lithium cadmium tin sulfide (Li2CdSnS4) in I-42m, under biaxial strain of +3% in the (001) plane by r²SCAN -> strain normal to the (001) plane -4.328 %
intermetallic Ga2Mg5Bi in I4/mmm, under biaxial strain of -0.8% in the (001) plane by r²SCAN -> strain normal to the (001) plane 0.651 %
ordered Ge0.875Si0.125 in P-4m2, under biaxial strain of -1.6% in the (001) plane by r²SCAN -> strain normal to the (001) plane 1.147 %
intermetallic Co2HfGa in P4/mmm, under biaxial strain of -3% in the (001) plane by r²SCAN -> strain normal to the (001) plane 3.311 %